DFT results

compound	symmetry	theory	result
ZrNi2Hg3	P6/mmm	LDA	D(E) averaged from about 0.2 eV below to about 0.2 eV above E_F 0.788 states/eV per atom
AlSiNSeF2	Pm	r2SCAN+rVV10	density 3.40 g cm⁻³; energy above the convex hull of competing phases 112 meV/atom; cohesive energy (E_coh) 5.19 eV per atom
LaSn2Te4	Cmcm	r2SCAN+rVV10	formation energy from the elements -0.8 eV per atom
Nd2ScSi2	P4/mbm	r²SCAN	ρλ figure of merit along the worst transport axis 32.6 ×10⁻¹⁶ Ω m²; transport spin polarization 19 %